r²SCAN+rVV10 shifted to the HSE06 gap predicts that K2BaCd2Te4 (C2/m) has a calculated onset above band gap of 0.25 eV, an onset of direct absorption at 10 per μm of 3.06 eV, a direct absorption at 589 nm of 0.53 per μm and an efficiency of an ideal solar cell 0.5 μm thick by direct absorption of 17.2 %. r²SCAN+rVV10 gives pyrite-type CuS2(100)/fcc Au(100) a work of separation of 1.20 J/m², a shortest distance across of 2.41 Å and a contact potential of 0.193 eV. r²SCAN+U gives Ni3MnO5 (C2/m, no. 12) a bulk modulus of 168 GPa. r²SCAN+rVV10 predicts that Fr2CuI4 (P2_1/m, no. 11) has a field gradient Vzz (Cu) of -12.4 ×10²¹ V/m², a field gradient's asymmetry (Cu) of 0.26, a quadrupole coupling size (Cu) of 65.8 MHz and a highest NQR line (Cu) of 33.3 MHz. r²SCAN+rVV10 shifted to the HSE06 gap gives Rb2HfBr5F (I4mm) a refractive index at 589 nm (across c) of 1.86 and a refractive index at 589 nm (along c) of 1.79. r²SCAN+rVV10 gives Ba2ZnSe3 (Pnma) a mean electron mass of 0.47 m_e. r²SCAN with HSE06 band edges predicts that a K vacancy defect in K2Zn(H2P2O7)2·2H2O (P-1, no. 2) (remark: further charges may be stable) has an emission width at 300 K (electron capture at charge 0) of 1.03 eV. r²SCAN+rVV10 with HSE06 band edges predicts that a film of tetragonal Y2BiO2(001) on tetragonal InGaSb2(001) [zincblende (100)] (remark: this method failed a lab check: a barrier's change between two metals on one substrate) has an electron barrier of -0.196 eV and a hole barrier of 0.309 eV. r²SCAN+rVV10 predicts that NaBa2PI2 (P-3m1, no. 164) has a density of 4.28 g/cm³, an energy above competing phases of 3 meV/atom and a cohesive energy of 3.63 eV/atom. Measurements on Cd4SiS6 (Cc) find a density of 4.422 g/cm³ (monoclinic, calculated from X-ray cell). r²SCAN gives Cd4SiS6 (Cc, no. 9) an energy above hull of 0.0 meV/atom, a cohesive energy of 3.24 eV/atom and a density of 4.32 g/cm³. r²SCAN gives CuAu6Ge (I4/mmm, no. 139) a plasma frequency of 6.23 eV, a rms Fermi velocity of 9.02 ×10⁵ m/s, a resistivity times mean free path of 12.3 ×10⁻¹⁶ Ω m², a lowest plasma frequency of 5.39 eV, a highest plasma frequency of 6.61 eV and a resistivity times mean free path along best axis of 11.1 ×10⁻¹⁶ Ω m². r²SCAN gives Sc8As4PS3 (R-3m, no. 166) a plasma frequency of 4.46 eV, a rms Fermi velocity of 6.97 ×10⁵ m/s, a resistivity times mean free path of 17.5 ×10⁻¹⁶ Ω m², a lowest plasma frequency of 4.44 eV, a highest plasma frequency of 4.48 eV and a resistivity times mean free path along best axis of 17.5 ×10⁻¹⁶ Ω m². r²SCAN gives ZrMoO4 (P2_1/c, no. 14) a density of 6.10 g/cm³, an energy above competing phases of 22 meV/atom, a cohesive energy of 6.69 eV/atom and a states at Fermi level of 0.08 per eV per atom. r²SCAN+rVV10 predicts that amorphous Zr20.3Ti13O66.7 (remark: a learned potential made the glass; this method failed its lab check; its conductivities tend to be low) has a Allen-Feldman thermal conductivity (100 K) of 0.490 W/(m K), a Allen-Feldman thermal conductivity (150 K) of 0.720 W/(m K), a Allen-Feldman thermal conductivity (200 K) of 0.887 W/(m K), a Allen-Feldman thermal conductivity (250 K) of 1.01 W/(m K), a Allen-Feldman thermal conductivity (400 K) of 1.19 W/(m K) and a Allen-Feldman thermal conductivity (500 K) of 1.25 W/(m K). MACE-MPA-0 (machine-learned potential) gives ScU3Cu8Si8 (I4mm, no. 107) (+1.5% biaxial strain in the (001) plane) an energy relative to the unstrained cell of 2.693 meV/atom and a mean in-plane stress, positive in tension of 1.814 GPa. r²SCAN+rVV10 shifted to the HSE06 gap gives CmBr3 (Cmcm) an onset of direct absorption at 1 per μm of 4.21 eV, a calculated onset above band gap of 0.31 eV, an onset of direct absorption at 10 per μm of 4.63 eV, a direct absorption at 589 nm of 0.00 per μm and an efficiency of an ideal solar cell 0.5 μm thick by direct absorption of 0.0 %.